formula; symmetry; theory; ΔE_hull [meV per atom]; cohesive energy [eV atom⁻¹]; density of states at the Fermi level [per eV per atom]; bare linear specific-heat coefficient γb [mJ/(mol K²)]; crystal density [g/cc]; spin-orbit-corrected formation energy per atom [eV atom⁻¹]
rhombohedral Fe₇Pt₆; R3̄m, no. 166; r2SCAN meta-GGA; 129; 5.33; 0.52; 16.0; 14.74; -0.176